DFT results

r2SCAN+rVV10 gives Au$_{6}$Sb [#148] (ISPIN = 1) a calculated density of 16.96 g/cc, a crystal binding energy relative to isolated atoms of 3.60 eV per atom and an electronic density of states at the Fermi level N(E$_{F}$) of 0.302 per eV per atom.

DFT (r2SCAN) predicts that Ir$_{2}$La$_{3}$Pt$_{2}$Si$_{4}$ [#71] has a single-crystal elastic constant C11 of 185 GPa, a single-crystal elastic constant C12 of 112 GPa, a single-crystal elastic constant C13 of 93.1 GPa, a single-crystal elastic constant C22 of 226 GPa, a single-crystal elastic constant C23 of 111 GPa and a single-crystal elastic constant C33 of 224 GPa.

HSE06+SOC gives electrons in the conduction band of GePdZr [#62] a thermopower S with 1e+18 carriers/cm³ at 300 K of -16 uV/K, a thermopower S with 1e+19 carriers/cm³ at 300 K of -18 uV/K, a thermopower S with 1e+20 carriers/cm³ at 300 K of -30 uV/K and a thermopower S with 1e+21 carriers/cm³ at 300 K of -21 uV/K.

r2SCAN+rVV10 with HSE06 band edges gives Cu on Zn's site in AgCuZnSnTe4 [I-4] (in the growth that favours it most) a formation energy at the VBM for charge state 0 of 0.23 eV and a formation energy at the VBM for charge state -1 of 0.29 eV.